Computed values

Pt2SnY (P2_1/m) / r2SCAN / yttrium electric field gradient (V_zz) 0.73 ×10²¹ V/m² / EFG asymmetry parameter η at the Y site 0.61 / tin electric field gradient (V_zz) -5.83 ×10²¹ V/m² / EFG asymmetry parameter η at the Sn site 0.76
CuFeNi (P4/nmm) / r2SCAN / copper electric field gradient (V_zz) -0.21 ×10²¹ V/m² / EFG asymmetry parameter η at the Cu site 0.00 / magnitude of e²qQ/h at the Cu site 1.11 MHz / position of the highest-frequency peak in the copper NQR spectrum 0.556 MHz
Rb2LiHgBr5 (Cmc21) / r2SCAN+rVV10 / lithium electric field gradient (V_zz) -0.055 ×10²¹ V/m² / magnitude of e²qQ/h at the Li site 0.053 MHz / position of the highest-frequency peak in the lithium NQR spectrum 0.030 MHz
AgScTe3 (P2_1/m) / r2SCAN+rVV10 / silver electric field gradient (V_zz) 5.79 ×10²¹ V/m² / EFG asymmetry parameter η at the Ag site 0.18 / scandium electric field gradient (V_zz) 0.69 ×10²¹ V/m² / EFG asymmetry parameter η at the Sc site 0.59 / magnitude of e²qQ/h at the Sc site 3.68 MHz / position of the highest-frequency peak in the scandium NQR spectrum 0.760 MHz
Pd6TeZr (P4/mmm) / r2SCAN / zirconium electric field gradient (V_zz) 1.20 ×10²¹ V/m² / EFG asymmetry parameter η at the Zr site 0.00 / magnitude of e²qQ/h at the Zr site 5.11 MHz / position of the highest-frequency peak in the zirconium NQR spectrum 1.53 MHz / tellurium electric field gradient (V_zz) 5.97 ×10²¹ V/m² / EFG asymmetry parameter η at the Te site 0.00
Ni2Pt (Immm) / r2SCAN / nickel electric field gradient (V_zz) -0.61 ×10²¹ V/m² / magnitude of e²qQ/h at the Ni site 2.39 MHz / position of the highest-frequency peak in the nickel NQR spectrum 1.21 MHz
CrRuZn (I4mm) / r2SCAN / chromium electric field gradient (V_zz) -0.80 ×10²¹ V/m² / EFG asymmetry parameter η at the Cr site 0.00 / magnitude of e²qQ/h at the Cr site 2.92 MHz / position of the highest-frequency peak in the chromium NQR spectrum 1.46 MHz / ruthenium electric field gradient (V_zz) -4.68 ×10²¹ V/m² / EFG asymmetry parameter η at the Ru site 0.00
AlBaGaO4 (C2) / r2SCAN / barium electric field gradient (V_zz) -13.1 ×10²¹ V/m² / EFG asymmetry parameter η at the Ba site 0.51 / magnitude of e²qQ/h at the Ba site 74.8 MHz / position of the highest-frequency peak in the barium NQR spectrum 39.0 MHz / gallium electric field gradient (V_zz) -3.19 ×10²¹ V/m² / EFG asymmetry parameter η at the Ga site 0.80